Calculations on sulvanite-type copper niobium selenide with r²SCAN yield a Cu RMS displacement per axis at 0 K of 0.050 Å, a Nb RMS displacement per axis at 0 K of 0.034 Å and a Se RMS displacement per axis at 0 K of 0.042 Å.
Calculations on C32H37BrO5 (P1) with r²SCAN+rVV10 shifted to the HSE06 gap yield a static refractive index n(0) of 1.70, an electronic part of the relative permittivity (εel) of 2.89, a real refractive index (589 nm) of 1.74, a Δn (long-wavelength limit) of 0.191, an optical birefringence at 589 nm of 0.224 and an Abbe coefficient of 26.
Calculations on the Pb3SnTe4(210) surface (Pm-3m, cubic) (PbSnTe2 termination above Pb2Te2, from the bulk band edges) with HSE yield a surface EA of 3.73 eV.
With r²SCAN, we obtain for Ta7(P2O7)8 (P-1, triclinic) a formation energy per atom of -2.49 eV/atom.
With SOGGA11, we obtain for CrAl3 (I4/mmm) (+1% uniaxial strain along [001]) (remark: not the ground state) a total magnetic moment per atom of 0.46 μB per atom.
Calculations on W2OsB2 (Pnnm, orthorhombic) with r²SCAN yield an absorptive part of the interband relative permittivity at 3 eV of 19 and an absorptive part of the interband relative permittivity at 5 eV of 14.
Calculations on CaBi2Se4 (R-3m, rhombohedral) with r²SCAN+rVV10 yield a CBM effective mass of 0.24 m_e.
With MACE-MPA-0 (machine-learned potential), we obtain for LaYInGa (P4mm) a formation energy per atom of -0.56 eV/atom.
Calculations on RbV(SO4)2 (R-3, rhombohedral) with r²SCAN+U yield a Curie temperature TC of 2.0 K, a mean-field estimate of the ordering temperature of 4.2 K, a Curie-Weiss temperature θCW of 4.2 K and a bandwidth of spin-wave excitations of 1.6 meV.
Calculations on Pr3BiTe2 (Cmmm, orthorhombic) with r²SCAN+rVV10 yield a bulk modulus B0 of 61 GPa.
Calculations on MgRh3Ga2 (P4/mmm) with r²SCAN yield a dNN(Rh–Ga) of 2.55 Å and a dNN(Mg–Rh) of 2.70 Å.
Calculations on C1b MnPtSn with MS2 yield a total magnetic moment per atom of 1.32 μB per atom. In the lab, MnPtSn (F-43m) shows a saturation moment per atom of 1.14 μB (C1b).
Calculations on V_In^{0} in Pd5InSe (P4/mmm, tetragonal) (In-rich) with r²SCAN yield a ΔEf without atomic relaxation of 2.95 eV.
With r²SCAN, we obtain for ZrTiNi2Cu2Al2 (P-4m2, tetragonal) a mean Bader basin volume V_Bader of Zr of 13.3 Å3, a mean Bader basin volume V_Bader of Ti of 9.8 Å3, a mean Bader basin volume V_Bader of Ni of 17.6 Å3, a mean Bader basin volume V_Bader of Cu of 16.2 Å3 and a mean Bader basin volume V_Bader of Al of 9.4 Å3.
With r²SCAN, we obtain for YAuZn11 (C2/m) a computed band gap in the presence of spin-orbit coupling of 0.00 eV.
Calculations on pyrite-type nickel diselenide with r²SCAN yield a volume magnetization μ0M of 0.00 T and a min(E_non-FM) − EFM of -122 meV per magnetic atom.
Calculations on Cs3As5O9 (P31m) with HSE yield a computed smallest direct gap of 4.53 eV and a computed band gap in the presence of spin-orbit coupling of 4.45 eV.
Calculations on the interface of In0.1875Al0.8125As0.8125P0.1875 with GaAs, pseudomorphic on GaAs(001) with HSE06 + spin-orbit coupling yield an electron barrier from In0.1875Al0.8125As0.8125P0.1875 into GaAs of -0.117 eV, a hole barrier from In0.1875Al0.8125As0.8125P0.1875 into GaAs of -0.478 eV, a computed band gap Eg of In0.1875Al0.8125As0.8125P0.1875 of 1.899 eV and a computed band gap Eg of GaAs of 1.304 eV.
Calculations on AlAsO4(0001) (P3_121)/Al2O3(0001) (R-3c), lattice match 2 with r²SCAN+rVV10 yield a shortest interatomic distance across the interface of 1.79 Å and an interface dipole potential step ΔV of 0.243 eV.
With LDA, we obtain for Mg8Pd2Ag4SnSi (C2/m, monoclinic) (pressure: 9 GPa) a computed bandgap energy of 0.00 eV.
Calculations on YNbN2 (P6_3/mmc, hexagonal) with LDA (remark: doubtful: it includes the strain energy of another functional's geometry) yield a formation energy per atom of -2.10 eV/atom.
With r²SCAN+rVV10, we obtain for C12H16FNO4 (P-1) a per-atom electron population of the occupied N(2p) states of 3.7, a band center ε_2p − E_VBM of occupied N states of -7.10 eV, a per-atom electron population of the occupied F(2p) states of 5.2 and a band center ε_2p − E_VBM of occupied F states of -6.05 eV.
Calculations on Ir3B2 (Fdd2, orthorhombic) with r²SCAN yield a dNN(Ir–B) of 2.12 Å.
With r²SCAN, we obtain for the SrAlGe(10-10) surface (P-6m2, hexagonal) (Sr termination above Ge) an electron work function of 1.83 eV.
Calculations on SrNiCu2 (R3m, rhombohedral) with HSE (remark: doubtful: it includes the strain energy of another functional's geometry) yield a formation energy per atom of -0.01 eV/atom.
With r²SCAN+rVV10, we obtain for RbScP2S6 (Fdd2, orthorhombic) a hole effective mass along the c axis of 2.4 m_e, a b-axis hole effective mass of 3.3 m_e and a mh* along a of 5.5 m_e.
Calculations on copper germanium sulphide (Cu2GeS3) (Imm2, orthorhombic) with HSE06 + spin-orbit coupling yield an electrical conductivity per relaxation time σ/τ of the undoped material at 600 K of 0.017 ×10¹⁸ per Ω m s and an electrical conductivity per relaxation time σ/τ of the undoped material at 900 K of 0.25 ×10¹⁸ per Ω m s.
With r²SCAN, we obtain for NiPd5 (R32, rhombohedral) a d(log moment)/d(log volume) of 0.16 and an incompressibility K of 180 GPa.
With r²SCAN, we obtain for CsMnH3 (P63/mmc) an average Cs Bader charge of 0.78 e, an average Mn Bader charge of 1.07 e and an average H Bader charge of -0.62 e.
With r²SCAN, we obtain for magnesium fluorotitanate (MgTiF6) (R-3, rhombohedral) a frequency of the lowest Γ-point optical mode (negative values denote imaginary frequencies) of 79.37 cm⁻¹, a mean κ_lat (T = 300 K) of 4.423 W m-1 K-1, a κL (⊥ c, 300 K) of 4.030 W m-1 K-1, a lattice thermal conductivity parallel to c (300 K) of 5.208 W m-1 K-1 and a mean κ_lat of the monoisotopic crystal at T = 300 K of 4.440 W m-1 K-1.
With r²SCAN, we obtain for FeAlB (Pmma, orthorhombic) a shortest B–B distance of 1.74 Å, a dNN(Fe–B) of 2.13 Å and a dNN(Al–B) of 2.29 Å.
With HSE, we obtain for cubic yttrium sesquioxide a lattice thermal conductivity along the a axis at 300 K from the Boltzmann transport equation with HSE06 of 12.93 W m-1 K-1, a HSE06 phonon thermal conductivity in the b direction at 300 K from Boltzmann transport theory of 12.93 W m-1 K-1, a lattice thermal conductivity along the c axis at 300 K (BTE, HSE06) of 12.93 W m-1 K-1, a phonon mean-free-path at a normalised accumulated thermal conductivity of 0.5 at 300 K (Peierls–Boltzmann equation, HSE06) of 126.2 nm, a mean lattice contribution to the thermal conductivity at 300 K with all elements monoisotopic (Boltzmann equation, HSE06) of 13.02 W m-1 K-1 and a fraction of the scattering of heat-carrying phonons arising from four-phonon (4ph) processes in an HSE06 Boltzmann transport calculation at 300 K of 2.0 %. Experiment gives it a thermal conductivity of 14 W/(m K) (cubic, polycrystal, 300 K) and a thermal conductivity of 13.5 W/(m K) (approximate value).